{"compound": "monoclinic samarium thulium indium selenide (Sm2TmIn3Se6)", "space_group": "C2/m", "method": "r2SCAN+rVV10", "me* [m₀]": 0.72}
{"compound": "orthorhombic cadmium beryllium sulfide (Cd3Be2S5)", "space_group": "Imm2", "method": "TASK", "me* [m₀]": 0.28}
{"compound": "rhombohedral calcium lead chloride (Ca3PbCl8)", "space_group": "R-3m", "method": "r2SCAN+rVV10", "me* [m₀]": 1.60}
{"compound": "HfSn2S4Se2", "space_group": "C2/m", "system": "sheet, 1 layer", "method": "optB86b-vdW", "me* [m₀]": 0.59}
{"compound": "triclinic C10H12Sb2O4", "space_group": "P-1", "method": "rVV10", "me* [m₀]": 1.75}
{"compound": "SrCa5O6", "space_group": "C2/m", "method": "r²SCAN", "me* [m₀]": 0.57}
{"compound": "wurtzite ZnTe", "space_group": "P63mc", "system": "uniaxial [11-20] strain of +1%", "method": "AM05", "me* [m₀]": 0.09, "measured": "unstrained ZnTe (phase not stated): electron mass 0.122 m_e (3.5 K, cyclotron resonance)"}
{"compound": "LN-type ZnSnO3", "method": "MS-B86bl", "me* [m₀]": 0.20}
{"compound": "monoclinic Ba2Mg2As2O", "space_group": "C2/m", "method": "r²SCAN", "me* [m₀]": 0.39}
{"compound": "rhombohedral Ca3Al2(SeO3)6", "space_group": "R-3c", "method": "r²SCAN", "me* [m₀]": 1.70}
{"compound": "C18H14ClN3O3", "space_group": "P-1", "method": "r2SCAN+rVV10", "me* [m₀]": 5.90}
{"compound": "KCuPO4", "space_group": "P21", "method": "r²SCAN", "me* [m₀]": 33.00}
{"compound": "RbNa2H3", "space_group": "Immm", "method": "r²SCAN", "me* [m₀]": 0.78}
{"compound": "triclinic C10H20I2Si2", "space_group": "P-1", "method": "r2SCAN+rVV10", "me* [m₀]": 9.90}
{"compound": "monoclinic barium aluminum uranium oxide (BaAlUO5)", "space_group": "C2/c", "method": "r2SCAN+U", "me* [m₀]": 4.30}
{"compound": "trigonal Y2O2S", "method": "r²SCAN", "me* [m₀]": 0.70}
{"compound": "CsK2CrF6", "space_group": "P21/c", "method": "r2SCAN+U", "me* [m₀]": 21.00}
{"compound": "SrGa2O4", "space_group": "C2", "method": "r²SCAN", "me* [m₀]": 0.37}
{"compound": "monoclinic scandium indium aluminum nitride (ScInAl2N4)", "space_group": "C2/m", "method": "PBEsol", "me* [m₀]": 0.57}
{"compound": "cubic calcium indium oxide (CaIn2O4)", "space_group": "Fd-3m", "method": "PBEsol", "me* [m₀]": 0.30}
{"compound": "TlSn2Cl5", "space_group": "I4/mcm", "method": "r2SCAN+rVV10", "me* [m₀]": 0.62}
{"compound": "IrSe2", "space_group": "Pnma", "method": "r²SCAN", "me* [m₀]": 0.94}
{"compound": "orthorhombic CoAsS", "space_group": "Pmn21", "method": "HSE06 + spin-orbit coupling", "me* [m₀]": 0.81}
{"compound": "trigonal cesium lead bismuth iodide (CsPbBiI6)", "space_group": "P312", "method": "r2SCAN+rVV10", "me* [m₀]": 1.30}